First-principles data

When Sc3MoAl8 (R3m) is calculated with r²SCAN, the CIE L* is 80, the CIELAB a* is 1, the colour coordinate b* is 1 and the colour coordinate C* (CIELAB) is 1.

When YPt2Al3 (C2/m) is calculated with r²SCAN, the CIE L* is 80, the CIELAB a* is 3, the colour coordinate b* is 17 and the colour coordinate C* (CIELAB) is 17.

When SrCa2LaSe4 (P2/m) is calculated with r2SCAN+rVV10, the CIE L* is 39, the CIELAB a* is -3, the colour coordinate b* is -11 and the colour coordinate C* (CIELAB) is 11.

We ran r²SCAN on TiNiRuZn (Pmmm) and found that its CIE L* is 82, its CIELAB a* is -1, its colour coordinate b* is 3 and its colour coordinate C* (CIELAB) is 3.

When α2-Ti3Ga is calculated with r²SCAN, the CIE L* is 79, the CIELAB a* is 0.00, the colour coordinate b* is 3 and the colour coordinate C* (CIELAB) is 3.

When HoRhGe (Pnma) is calculated with r²SCAN, the CIE L* is 73, the CIELAB a* is -3, the colour coordinate b* is 3 and the colour coordinate C* (CIELAB) is 4.

When Ca2GaGe (P2_1/m) is calculated with r²SCAN, the CIE L* is 73, the CIELAB a* is -1, the colour coordinate b* is 2 and the colour coordinate C* (CIELAB) is 2.

When Ta3Sb (P4/mmm) is calculated with r²SCAN, the CIE L* is 78, the CIELAB a* is 0.00, the colour coordinate b* is 3 and the colour coordinate C* (CIELAB) is 3.

When YRh5P2 (Immm) is calculated with r²SCAN, the CIE L* is 79, the CIELAB a* is 4, the colour coordinate b* is -1 and the colour coordinate C* (CIELAB) is 4.

When CaPt2In3 (Pn-3m) is calculated with r²SCAN, the CIE L* is 85, the CIELAB a* is 0.00, the colour coordinate b* is 18 and the colour coordinate C* (CIELAB) is 18.

When Sr2MgCu3Ge4 (P-4m2) is calculated with r²SCAN, the CIE L* is 71, the CIELAB a* is 13, the colour coordinate b* is 9 and the colour coordinate C* (CIELAB) is 15.

We ran r²SCAN on LaRuBN (P4/nmm) and found that its CIE L* is 75, its CIELAB a* is 7, its colour coordinate b* is 8 and its colour coordinate C* (CIELAB) is 11.

When Mo2Cr (P-3m1) is calculated with r²SCAN, the CIE L* is 83, the CIELAB a* is 3, the colour coordinate b* is 4 and the colour coordinate C* (CIELAB) is 5.

We ran r²SCAN on Ba3Zn2In3 (C2/m) and found that its CIE L* is 78, its CIELAB a* is 1, its colour coordinate b* is 9 and its colour coordinate C* (CIELAB) is 9.

When Sc4RhGa3 (P4/mmm) is calculated with r²SCAN, the CIE L* is 79, the CIELAB a* is 0.00, the colour coordinate b* is 2 and the colour coordinate C* (CIELAB) is 2.

When Cu6AuGa2 (Immm) is calculated with r²SCAN, the CIE L* is 87, the CIELAB a* is 4, the colour coordinate b* is 11 and the colour coordinate C* (CIELAB) is 12.